{"compound": "Fe2KS2", "space_group": "I4/mmm", "method": "DFT-LDA", "density ρ [g/cm^3]": 4.51, "N(EF) [per eV per atom]": 0.32}
{"compound": "ZnNd2BaO5", "space_group": "I4/mcm", "method": "r2SCAN meta-GGA", "density ρ [g/cm^3]": 7.16, "energy above the convex hull of competing phases [meV per atom]": -24}
{"compound": "hcp cadmium metal", "method": "DFT (PBEsol)", "density ρ [g/cm^3]": 8.784, "mean nearest-neighbour (NN) spacing [angstrom]": 2.931, "a-axis lattice constant [angstrom]": 2.931, "lattice constant c [angstrom]": 5.714, "avg. NN distance at the Cd site (12 neighbors) [angstrom]": 3.126, "measured": "density = 8650 kg/m³, or 8.65 g/cm³ (hcp, 293 K), a = 2.979, c = 5.616 Å (hcp, 293 K)"}
{"compound": "RuMoGe", "space_group": "Pnma", "method": "r2SCAN meta-GGA", "density ρ [g/cm^3]": 10.07, "energy above the convex hull of competing phases [meV per atom]": 120, "atomization energy per atom [eV atom⁻¹]": 5.34, "N(EF) [per eV per atom]": 0.60}
{"compound": "HfLa3Sb5", "space_group": "P63/mcm", "system": "NM calculation", "method": "r2SCAN+rVV10", "density ρ [g/cm^3]": 7.85, "atomization energy per atom [eV atom⁻¹]": 4.92, "N(EF) [per eV per atom]": 0.304}
{"compound": "FeCoAl2", "space_group": "P4/mmm", "method": "r2SCAN meta-GGA", "density ρ [g/cm^3]": 5.86, "energy above the convex hull of competing phases [meV per atom]": 13, "atomization energy per atom [eV atom⁻¹]": 4.52, "N(EF) [per eV per atom]": 0.26}
{"compound": "YbH3", "space_group": "Fm-3m", "method": "r2SCAN meta-GGA", "density ρ [g/cm^3]": 9.04, "energy above the convex hull of competing phases [meV per atom]": 86, "atomization energy per atom [eV atom⁻¹]": 2.76, "N(EF) [per eV per atom]": 0.87, "measured": "density = 8.33 g/cm³ (fcc)"}
{"compound": "PbBaI4", "space_group": "R-3m", "method": "vdW-DF-cx", "density ρ [g/cm^3]": 5.54, "energy above the convex hull of competing phases [meV per atom]": 78}
{"compound": "BiZr", "space_group": "P63/mmc", "method": "r2SCAN meta-GGA", "density ρ [g/cm^3]": 9.10, "energy above the convex hull of competing phases [meV per atom]": 45, "atomization energy per atom [eV atom⁻¹]": 4.42, "N(EF) [per eV per atom]": 0.58}
{"compound": "PbHg2Br3Cl3", "space_group": "R3", "method": "r2SCAN+rVV10", "density ρ [g/cm^3]": 6.01, "energy above the convex hull of competing phases [meV per atom]": 92, "atomization energy per atom [eV atom⁻¹]": 2.25}
{"compound": "SnSrK", "space_group": "P63/mmc", "method": "r2SCAN+rVV10", "density ρ [g/cm^3]": 3.70, "atomization energy per atom [eV atom⁻¹]": 2.54, "N(EF) [per eV per atom]": 0.726}
{"compound": "TiFe3KO7", "space_group": "P312", "method": "r2SCAN+U", "density ρ [g/cm^3]": 3.80}
{"compound": "ScTeCl", "space_group": "Pmmn", "method": "r2SCAN meta-GGA", "density ρ [g/cm^3]": 3.84, "energy above the convex hull of competing phases [meV per atom]": 36, "atomization energy per atom [eV atom⁻¹]": 4.38}
{"compound": "OsZr5", "space_group": "C2/m", "method": "r2SCAN meta-GGA", "density ρ [g/cm^3]": 8.42, "energy above the convex hull of competing phases [meV per atom]": 35, "atomization energy per atom [eV atom⁻¹]": 6.27, "N(EF) [per eV per atom]": 1.17}
{"compound": "Cu4Zr3Si4", "space_group": "Immm", "method": "r2SCAN meta-GGA", "density ρ [g/cm^3]": 6.51, "energy above the convex hull of competing phases [meV per atom]": -19, "atomization energy per atom [eV atom⁻¹]": 5.29, "N(EF) [per eV per atom]": 0.44}
{"compound": "MoZrC2", "space_group": "P63/mmc", "method": "r2SCAN meta-GGA", "density ρ [g/cm^3]": 7.68, "energy above the convex hull of competing phases [meV per atom]": -8, "atomization energy per atom [eV atom⁻¹]": 7.23, "N(EF) [per eV per atom]": 0.03}
{"compound": "MnCr2B4", "space_group": "Immm", "method": "DFT (PBEsol)", "density ρ [g/cm^3]": 6.18, "N(EF) [per eV per atom]": 0.66}
{"compound": "Rb2CuRhCl6", "space_group": "P-3m1", "method": "r2SCAN+rVV10", "density ρ [g/cm^3]": 3.79, "energy above the convex hull of competing phases [meV per atom]": 12, "atomization energy per atom [eV atom⁻¹]": 3.40}
{"compound": "GaZnCs3O4", "space_group": "P212121", "method": "r2SCAN meta-GGA", "density ρ [g/cm^3]": 5.21, "energy above the convex hull of competing phases [meV per atom]": -32, "atomization energy per atom [eV atom⁻¹]": 3.69}
{"compound": "BaSr3O4", "space_group": "Pm-3m", "method": "r2SCAN meta-GGA", "density ρ [g/cm^3]": 5.26, "energy above the convex hull of competing phases [meV per atom]": 43, "atomization energy per atom [eV atom⁻¹]": 5.23}
{"compound": "BiRhGd", "space_group": "Pnma", "method": "r2SCAN meta-GGA", "density ρ [g/cm^3]": 11.39, "energy above the convex hull of competing phases [meV per atom]": 15, "atomization energy per atom [eV atom⁻¹]": 4.70, "N(EF) [per eV per atom]": 0.55}
{"compound": "KNi3Te3", "space_group": "Immm", "method": "r2SCAN+rVV10", "density ρ [g/cm^3]": 5.78, "energy above the convex hull of competing phases [meV per atom]": 48, "atomization energy per atom [eV atom⁻¹]": 3.67, "N(EF) [per eV per atom]": 0.44}
{"compound": "CuAl", "space_group": "P4/nmm", "method": "DFT (PBEsol)", "density ρ [g/cm^3]": 5.669, "mean nearest-neighbour (NN) spacing [angstrom]": 2.511, "a-axis lattice constant [angstrom]": 3.196, "lattice constant c [angstrom]": 5.191, "avg. NN distance at the Al site (14 neighbors) [angstrom]": 2.789, "measured": "CuAl (η, C2/m): density = 5.31 g/cm³"}
{"compound": "Pt2LaBaSb2", "space_group": "P-3m1", "method": "r2SCAN meta-GGA", "density ρ [g/cm^3]": 9.06, "energy above the convex hull of competing phases [meV per atom]": -23, "atomization energy per atom [eV atom⁻¹]": 4.98, "N(EF) [per eV per atom]": 0.25}